We ran r2SCAN on Y9Pt13 in C2/m and found that its E above hull is 49 meV atom⁻¹, its atomisation energy per atom is 6.27 eV per atom, its electronic DOS g(EF) is 0.34 per eV per atom, its unrenormalized Sommerfeld coefficient γ0 is 17.6 mJ/(mol K²), its density is 12.42 g/cm³ and its spin-orbit-corrected formation energy per atom is -1.182 eV per atom.

When Ca2Au3Bi in P6/mmm is calculated with r2SCAN, the E above hull is 99 meV atom⁻¹, the atomisation energy per atom is 3.47 eV per atom, the electronic DOS g(EF) is 0.47 per eV per atom, the unrenormalized Sommerfeld coefficient γ0 is 6.66 mJ/(mol K²), the density is 10.11 g/cm³ and the spin-orbit-corrected formation energy per atom is -0.677 eV per atom.

We ran r²SCAN+rVV10 on SrLa2PuAs4 in P2/m and found that its E above hull is 48 meV atom⁻¹, its atomisation energy per atom is 4.83 eV per atom, its electronic DOS g(EF) is 0.26 per eV per atom, its unrenormalized Sommerfeld coefficient γ0 is 4.96 mJ/(mol K²), its density is 6.61 g/cm³ and its spin-orbit-corrected formation energy per atom is -1.544 eV per atom.

We ran r2SCAN on AcBeUN3 in P2_1/m and found that its E above hull is 32 meV atom⁻¹, its atomisation energy per atom is 5.93 eV per atom, its electronic DOS g(EF) is 0.13 per eV per atom, its unrenormalized Sommerfeld coefficient γ0 is 1.86 mJ/(mol K²), its density is 9.44 g/cm³ and its spin-orbit-corrected formation energy per atom is -1.419 eV per atom.

We ran PBEsol+DMFT on TiAgAl3 in P3m1 (external pressure of 15 GPa) and found that its electronic heat capacity coefficient is 7.710 mJ/(mol K²).

We ran r²SCAN+U on Na2AgMnCl6 in P1 and found that its E above hull is 13 meV atom⁻¹, its electronic DOS g(EF) is 0.14 per eV per atom, its unrenormalized Sommerfeld coefficient γ0 is 3.2 mJ/(mol K²) and its density is 3.01 g/cm³.

When hexagonal Ni3N (uniaxial [11-20] strain of -3%) is calculated with PBEsol+DMFT, the electronic heat capacity coefficient is 8.132 mJ/(mol K²).

When TiAuSi2 in Cmcm is calculated with r2SCAN, the E above hull is 98 meV atom⁻¹, the atomisation energy per atom is 4.68 eV per atom, the electronic DOS g(EF) is 0.46 per eV per atom, the unrenormalized Sommerfeld coefficient γ0 is 4.36 mJ/(mol K²), the density is 7.95 g/cm³ and the spin-orbit-corrected formation energy per atom is -0.333 eV per atom.